Computed values

Crystal	Space group	Theory	γ (most stable face and termination) [J/m2]	Work function Φ for the most stable facet and termination [eV]
monoclinic hafnium niobium carbide (Hf₅NbC₅)	C2/m, #12	DFT (r2SCAN)	1.73	3.38